Calculated properties

According to DFT (PBEsol), Mg4BC [P3m1] (remark: doubtful: the cell and its end members may not have kept one structure) has an E_mix (ref. Mg2B and Mg2C, both P-3m1) of -158.9 meV atom⁻¹.